compound & symmetry & system & functional & remark & maximum local magnetic moment (PBEsol) [μB] \\
\hline
Ni$_{3}$Dy$_{2}$B$_{6}$ & Cmmm, No. 65 & compare: mixture & DFT (PBEsol) & 4f moments left out & 0.00 \\